Simulation summary

When PbGeSi2O8 (P3, No. 143) is calculated with DFT-r2SCAN, the cell volume (Z = 1) is 217.9 Å³ and the volume per atom is 18.16 Å³.
We ran DFT-PBEsol on Ba4Sr4Ca5 (I4/m, No. 87) and found that its cell volume (26 atoms) is 1293 Å³.
When NaNi2Si2 (I4/mmm) is calculated with DFT-r2SCAN, the unit cell volume is 145.0 Å³, the number of atoms in the cell is 10 and the volume per atom is 14.50 Å³.
We ran DFT-r2SCAN on Al3GaSe4TeS (Pm, No. 6) and found that its unit-cell volume is 562.2 Å³ and its number of formula units Z is 2.
When Cs2PO3 (C2/m, No. 12) is calculated with DFT-r2SCAN, the unit-cell volume (24 atoms) is 560.6 Å³.
We ran DFT-r2SCAN on SrLa2Cu (P4mm, No. 99) and found that its cell volume (4 atoms) is 132.8 Å³.
When K3BP2 (C2/c, No. 15) is calculated with PET-OMat-S+D3(BJ) (machine-learned potential), the cell volume V is 669.5 Å³ and the number of atoms in the cell is 24.
We ran MACE-MPA-0 (machine-learned potential) on Zn2SnGeO6 (R3, No. 146) and found that its unit cell volume (hexagonal axes, 30 atoms) is 333.8 Å³ and its volume per atom is 11.13 Å³.
We ran r2SCAN+SOC on WPt2 (Immm) and found that its cell volume is 90.86 Å³ and its number of formula units Z is 2.
We ran DFT-HSE06 on Bi3Sb5P6Se2 (Cm, No. 8) (remark: doubtful: it relaxed to a cell whose proportions differ from the given one's by over 8%) and found that its conventional cell volume is 817.8 Å³ and its number of formula units Z is 2.
When InGaTe2 (P-6m2, No. 187) is calculated with MACE-MPA-0+D3(BJ) (machine-learned potential), the unit cell volume is 253.1 Å³ and the number of atoms in the cell is 8.
When TiAl (Pnma) is calculated with PET-OMAD-S (machine-learned potential), the cell volume is 127.0 Å³ and the number of atoms in the cell is 8.